First-principles data

formula; symmetry; functional; remark; result
LaCu2AsP; I4mm; HSE06; doubtful: it includes the strain energy of another functional's geometry; formation enthalpy -0.8 eV per atom
BeGaI3; Ama2; r2SCAN+rVV10; -; "energy above the ground-state hull 88 meV per atom; cohesive energy 2.71 eV per atom; volumetric mass density 4.40 g/cm³; heat of formation with spin-orbit effects included -0.435 eV per atom"
In2S; P-3m1; PBEsol; -; K_0 24 GPa
Be2Si2As3P; C2; r2SCAN; -; "lattice thermal conductivity along the a axis at room temperature from the Boltzmann transport equation with r2SCAN 89.31 W/m·K; phonon thermal conductivity along b at room temperature from r²SCAN Boltzmann transport calculations 92.16 W/m·K; κ_ph ∥ c (300 K, BTE, r2SCAN) 88.34 W/m·K; phonon mean free path at 50% cumulative lattice thermal conductivity at room temperature (BTE, r2SCAN) 597.8 nm; isotopically pure average lattice thermal conductivity at room temperature (r2SCAN, BTE) 91.48 W/m·K; four-phonon contribution to the total scattering rate of heat-carrying phonons at room temperature (r2SCAN) 7.33 %"